## NiAuSn (F-43m)
DFT-r2SCAN results
3d-projected electron count per Ni site in the occupied bands: 9.0
occupied Ni 3d band center relative to the Fermi level: -1.67 eV
5d-projected electron count per Au site in the occupied bands: 9.6
occupied Au 5d band center relative to the Fermi level: -4.85 eV
5s-projected electron count per Sn site in the occupied bands: 1.6
occupied Sn 5s band center relative to the Fermi level: -7.64 eV

## Sr2SnSbSe5 (Cmc21, no. 36)
r2SCAN+rVV10 results
4p-projected electron count per Se site in the occupied bands: 4.8
occupied Se 4p band center relative to the Fermi level: -3.51 eV

## Ba2Pt4CuZn3 (P-4m2, no. 115)
DFT-r2SCAN results
3d-projected electron count per Zn site in the occupied bands: 10
occupied Zn 3d band center relative to the Fermi level: -7.12 eV

## TiNb12In3 (Pmmm, no. 47)
DFT-r2SCAN results
5p-projected electron count per In site in the occupied bands: 2.3
occupied In 5p band center relative to the Fermi level: -2.53 eV

## Zn2PtO4 (P4322, no. 95)
DFT-r2SCAN results
3d-projected electron count per Zn site in the occupied bands: 9.9
occupied Zn 3d band centre relative to the VBM: -4.72 eV
5d-projected electron count per Pt site in the occupied bands: 7.6
occupied Pt 5d band centre relative to the VBM: -3.55 eV
2p-projected electron count per O site in the occupied bands: 5.1
occupied O 2p band centre relative to the VBM: -3.69 eV

## Hf5Ru6Sb (Immm, no. 71)
DFT-r2SCAN results
5p-projected electron count per Sb site in the occupied bands: 3.2
occupied Sb 5p band center relative to the Fermi level: -5.58 eV

## SrRhAgP (P4/nmm)
DFT-r2SCAN results
4d-projected electron count per Rh site in the occupied bands: 8.3
occupied Rh 4d band center relative to the Fermi level: -3.86 eV
4d-projected electron count per Ag site in the occupied bands: 9.9
occupied Ag 4d band center relative to the Fermi level: -4.78 eV
3p-projected electron count per P site in the occupied bands: 3.9
occupied P 3p band center relative to the Fermi level: -4.50 eV

## Sc7SnS5 (Cmcm, no. 63)
DFT-r2SCAN results
3p-projected electron count per S site in the occupied bands: 4.8
occupied S 3p band center relative to the Fermi level: -5.56 eV

## CsLaTeCl2 (Cmcm, no. 63)
r2SCAN+rVV10 results
5p-projected electron count per Cs site in the occupied bands: 6.0
occupied Cs 5p band centre relative to the VBM: -7.11 eV
5d-projected electron count per La site in the occupied bands: 1.7
4f-projected electron count per La site in the occupied bands: 0.2
occupied La 4f band centre relative to the VBM: -1.20 eV
5s-projected electron count per Te site in the occupied bands: 1.7

## VMo2Al (P42/mmc, no. 131)
DFT-r2SCAN results
3d-projected electron count per V site in the occupied bands: 3.9
occupied V 3d band center relative to the Fermi level: -1.33 eV
4d-projected electron count per Mo site in the occupied bands: 5.3
occupied Mo 4d band center relative to the Fermi level: -2.30 eV
3p-projected electron count per Al site in the occupied bands: 2.3
occupied Al 3p band center relative to the Fermi level: -2.76 eV

## Ba5PdAu2O (Cmc21, no. 36)
DFT-r2SCAN results
5p-projected electron count per Ba site in the occupied bands: 5.9
occupied Ba 5p band center relative to the Fermi level: -14.12 eV
4d-projected electron count per Pd site in the occupied bands: 9.7
occupied Pd 4d band center relative to the Fermi level: -2.85 eV
5d-projected electron count per Au site in the occupied bands: 9.9
occupied Au 5d band center relative to the Fermi level: -4.49 eV

## NiAmAtO6 (P312, no. 149)
r2SCAN+U results
6p-projected electron count per At site in the occupied bands: 1.9
occupied At 6p band center relative to the Fermi level: -6.18 eV
2p-projected electron count per O site in the occupied bands: 4.8
occupied O 2p band center relative to the Fermi level: -3.06 eV

## NH4AuI3 (P-1)
r2SCAN+rVV10 results
5p-projected electron count per I site in the occupied bands: 5.4
occupied I 5p band center relative to the Fermi level: -2.25 eV

## Ta2CoRhSn2 (Pm)
DFT-r2SCAN results
5d-projected electron count per Ta site in the occupied bands: 3.9
occupied Ta 5d band centre relative to the VBM: -2.02 eV
3d-projected electron count per Co site in the occupied bands: 8.0
occupied Co 3d band centre relative to the VBM: -1.62 eV
4d-projected electron count per Rh site in the occupied bands: 8.3
occupied Rh 4d band centre relative to the VBM: -3.03 eV

## Au4InSn3 (P2/c, no. 13)
DFT-r2SCAN results
5s-projected electron count per Sn site in the occupied bands: 1.7
occupied Sn 5s band center relative to the Fermi level: -6.98 eV
5p-projected electron count per Sn site in the occupied bands: 2.5
occupied Sn 5p band center relative to the Fermi level: -3.47 eV

## LaCrRuP2 (I-4m2)
DFT-r2SCAN results
5d-projected electron count per La site in the occupied bands: 2.1
occupied La 5d band center relative to the Fermi level: -2.84 eV
4f-projected electron count per La site in the occupied bands: 0.2
occupied La 4f band center relative to the Fermi level: -1.91 eV
3d-projected electron count per Cr site in the occupied bands: 5.1
occupied Cr 3d band center relative to the Fermi level: -2.33 eV

## AlTaO4 (I41md, no. 109)
DFT-r2SCAN results
3p-projected electron count per Al site in the occupied bands: 0.6
occupied Al 3p band centre relative to the VBM: -4.44 eV
5d-projected electron count per Ta site in the occupied bands: 2.3
occupied Ta 5d band centre relative to the VBM: -4.38 eV
2p-projected electron count per O site in the occupied bands: 5.0
occupied O 2p band centre relative to the VBM: -3.00 eV

## RbAgI3 (Cmc21, no. 36)
r2SCAN+rVV10 results
4p-projected electron count per Rb site in the occupied bands: 6.0
occupied Rb 4p band center relative to the Fermi level: -10.98 eV
4d-projected electron count per Ag site in the occupied bands: 9.9
occupied Ag 4d band center relative to the Fermi level: -3.34 eV
5p-projected electron count per I site in the occupied bands: 5.4
occupied I 5p band center relative to the Fermi level: -2.31 eV

## C12H12FeO6 (P21/c, no. 14)
r2SCAN+rVV10 results
2p-projected electron count per O site in the occupied bands: 4.8
occupied O 2p band centre relative to the VBM: -6.04 eV

## NaIn3I8 (C2/m, no. 12)
r2SCAN+rVV10 results
5s-projected electron count per In site in the occupied bands: 1.3
occupied In 5s band centre relative to the VBM: -4.33 eV
5p-projected electron count per In site in the occupied bands: 1.4
5p-projected electron count per I site in the occupied bands: 5.3
occupied I 5p band centre relative to the VBM: -1.82 eV

## Sr2RhAg3Sn4 (P-4m2)
DFT-r2SCAN results
5p-projected electron count per Sn site in the occupied bands: 3.2
occupied Sn 5p band center relative to the Fermi level: -2.67 eV

## Rb2Al2As2O7 (P-3m1)
DFT-r2SCAN results
4p-projected electron count per Rb site in the occupied bands: 6.0
occupied Rb 4p band centre relative to the VBM: -9.16 eV
3p-projected electron count per Al site in the occupied bands: 0.7
occupied Al 3p band centre relative to the VBM: -3.35 eV
4s-projected electron count per As site in the occupied bands: 1.3
occupied As 4s band centre relative to the VBM: -6.53 eV

## Sr2(CN2)ICl (Cm, no. 8)
DFT-r2SCAN results
2p-projected electron count per C site in the occupied bands: 1.9
occupied C 2p band centre relative to the VBM: -4.26 eV
2p-projected electron count per N site in the occupied bands: 4.1
occupied N 2p band centre relative to the VBM: -2.44 eV
5p-projected electron count per I site in the occupied bands: 5.7
occupied I 5p band centre relative to the VBM: -1.23 eV

## C4H14Br4N2Sn (P21/c)
r2SCAN+rVV10 results
2p-projected electron count per N site in the occupied bands: 3.5
occupied N 2p band centre relative to the VBM: -5.30 eV
1s-projected electron count per H site in the occupied bands: 0.7
occupied H 1s band centre relative to the VBM: -5.00 eV
5s-projected electron count per Sn site in the occupied bands: 1.1
occupied Sn 5s band centre relative to the VBM: -7.06 eV

## MgPt7 (Fm-3m)
DFT-r2SCAN results
5d-projected electron count per Pt site in the occupied bands: 9.0
occupied Pt 5d band center relative to the Fermi level: -3.46 eV

## LaSF (Pnma, no. 62)
DFT-r2SCAN results
5d-projected electron count per La site in the occupied bands: 1.4
occupied La 5d band centre relative to the VBM: -2.86 eV
4f-projected electron count per La site in the occupied bands: 0.2
occupied La 4f band centre relative to the VBM: -1.78 eV
3p-projected electron count per S site in the occupied bands: 4.7
occupied S 3p band centre relative to the VBM: -0.87 eV

## Ta2RuPd6 (C2/m)
DFT-r2SCAN results
5d-projected electron count per Ta site in the occupied bands: 3.7
occupied Ta 5d band center relative to the Fermi level: -3.25 eV
4d-projected electron count per Ru site in the occupied bands: 7.4
occupied Ru 4d band center relative to the Fermi level: -2.66 eV
4d-projected electron count per Pd site in the occupied bands: 9.2
occupied Pd 4d band center relative to the Fermi level: -3.36 eV

## Zr2TaCu6 (P6/mmm)
DFT-r2SCAN results
4d-projected electron count per Zr site in the occupied bands: 3.4
occupied Zr 4d band center relative to the Fermi level: -2.14 eV
5d-projected electron count per Ta site in the occupied bands: 4.3
occupied Ta 5d band center relative to the Fermi level: -2.41 eV
3d-projected electron count per Cu site in the occupied bands: 9.7
occupied Cu 3d band center relative to the Fermi level: -3.27 eV

## Ca3As2F (C2/c, no. 15)
DFT-r2SCAN results
4s-projected electron count per As site in the occupied bands: 1.8
occupied As 4s band centre relative to the VBM: -9.52 eV
4p-projected electron count per As site in the occupied bands: 4.7
occupied As 4p band centre relative to the VBM: -1.41 eV
2p-projected electron count per F site in the occupied bands: 5.8
occupied F 2p band centre relative to the VBM: -6.64 eV

## Ga2HfF6 (P-3m1)
r2SCAN+rVV10 results
2p-projected electron count per F site in the occupied bands: 5.5
occupied F 2p band centre relative to the VBM: -5.97 eV

## Pd8AgAl2 (Immm, no. 71)
DFT-r2SCAN results
4d-projected electron count per Pd site in the occupied bands: 9.4
occupied Pd 4d band center relative to the Fermi level: -2.56 eV
4d-projected electron count per Ag site in the occupied bands: 9.8
occupied Ag 4d band center relative to the Fermi level: -4.45 eV
3p-projected electron count per Al site in the occupied bands: 1.9
occupied Al 3p band center relative to the Fermi level: -3.75 eV

## CaRuIrGe2 (I-4m2, no. 119)
DFT-r2SCAN results
4p-projected electron count per Ge site in the occupied bands: 3.0
occupied Ge 4p band center relative to the Fermi level: -3.74 eV